DFT results

Co2Pt2Ni3 [C2/m] (+2.4% strain applied along the [010] axis) was studied in HSE03, where its calculated band-gap energy equals 0.0 eV. Bi2Te2Se [P2_1/m] was studied in r2SCAN+rVV10, where its C44 equals 14.8 GPa, its C55 equals 8.0 GPa, its C66 equals 13.3 GPa, its C15 equals -9.1 GPa, its C25 equals -0.1 GPa and its C35 equals 4.8 GPa. Within DFT (r2SCAN), Lu2CdS4 [Fd-3m] is found to have a C11 of 94.7 GPa, a C12 of 60.0 GPa and a C44 of 34.5 GPa. Ca2NiRhSb2 [Ibam] was studied in DFT (r2SCAN), where its mean Bader charge on calcium atoms equals 1.36 e, its mean Bader charge on nickel atoms equals -0.25 e, its mean Bader charge on rhodium atoms equals -0.75 e and its mean Bader charge on antimony atoms equals -0.86 e.